Simulation summary

* HfVO4 [Cmmm]: DFT (PBE) volume of the unit cell 137.0 Å³, number of formula units Z 2
* Li3MgRh4Zn4 [Cm]: r2SCAN meta-GGA volume of the unit cell 322.2 Å³, number of atoms in the cell 24
* PtFe₂ [P3̄m1]: DFT (PBEsol) volume of the unit cell 38.95 Å³, number of atoms in the cell 3
* PbZn₃SeTe₃ [Pmm2]: PET-MAD-S 1.6 (machine-learned potential) volume of the unit cell 248.5 Å³, number of atoms in the cell 8